Calculated properties

Ti2SiP (space group P21/m, No. 11)
functional: r²SCAN
cell volume: 121.5 Å³
number of formula units Z: 2

Rb2GeCl5Br (space group I4mm)
functional: B3PW91
cell volume: 557.3 Å³
number of atoms in the cell: 18
volume per atom: 30.96 Å³

BiLi7O6 (space group R3, No. 146)
functional: PBE
cell volume (hexagonal axes, 42 atoms): 426.3 Å³
volume per atom: 10.15 Å³

NiPdGeSi (space group Pmm2, No. 25)
functional: SevenNet-0 (machine-learned potential)
cell volume (Z = 1): 55.33 Å³
volume per atom: 13.83 Å³

AgCuZr6 (space group Pm-3, No. 200)
functional: r2SCAN+SOC
cell volume (8 atoms): 165.7 Å³

WNb2HfO10 (space group P4mm, No. 99)
functional: r2SCAN+rVV10
cell volume: 199.4 Å³
number of atoms in the cell: 14

NiW2Ti (space group P4/nmm, No. 129)
functional: r²SCAN
cell volume (Z = 4): 234.1 Å³

La2TeH4 (space group R-3m, No. 166)
functional: MACE-MPA-0 (machine-learned potential)
cell volume (hexagonal axes, 21 atoms): 353.1 Å³

Ir3TiO8 (space group Cmmm, No. 65)
functional: PBEsol
cell volume: 254.6 Å³
number of atoms in the cell: 24
volume per atom: 10.61 Å³

SnAs (space group C2/m)
functional: r2SCAN+D3(BJ)
cell volume (24 atoms): 668.9 Å³

layered α-lithium aluminate
functional: PBEsol
cell volume (hexagonal axes, Z = 3): 96.55 Å³
volume per atom: 8.046 Å³

ZnHg4SeTe4 (space group I-4m2, No. 119)
functional: AM05
cell volume: 633.8 Å³
number of formula units Z: 2

Sn7BaS8 (space group Cm, No. 8)
functional: r2SCAN+rVV10
cell volume: 825.9 Å³
number of formula units Z: 2
volume per atom: 25.81 Å³

mercury (space group Fm-3m, No. 225)
functional: r2SCAN+rVV10
cell volume (4 atoms): 98.68 Å³

Cr2Sr5C6 (space group R-3m, No. 166)
functional: PBE
cell volume (hexagonal axes, 39 atoms): 792.9 Å³

Zn3Cd2S5 (space group Cm, No. 8)
functional: HSE06
cell volume (20 atoms): 439.9 Å³

Ni5Hg4Ga (space group P4/m)
functional: PET-OMat-S (machine-learned potential)
cell volume (10 atoms): 150.6 Å³

Sr2ZrIrO6 (space group Fm-3m)
functional: r²SCAN
cell volume: 526.4 Å³
number of atoms in the cell: 40
volume per atom: 13.16 Å³

rock-salt VN (space group Fm-3m)
functional: PET-OMATPES (a learned potential that was trained on r2SCAN), at its own relaxed structure and not DFT's
cell volume: 69.44 Å³
number of formula units Z: 4
volume per atom: 8.680 Å³

Ir8Fe3 (space group C2/m, No. 12)
functional: PET-OMat-S (machine-learned potential)
cell volume (Z = 2): 296.1 Å³

Mo2ThInN5 (space group P21/m, No. 11)
functional: r²SCAN
cell volume (Z = 4): 455.0 Å³
volume per atom: 12.64 Å³

NdSeS (space group P21/c, No. 14)
functional: r²SCAN
cell volume (12 atoms): 281.4 Å³

ZnTiO3 (space group P-1)
functional: rigid-ion Morse (force field)
cell volume (Z = 2): 140.7 Å³

cooperite (platinum(II) sulfide)
functional: HSE06
cell volume: 74.52 Å³
number of formula units Z: 2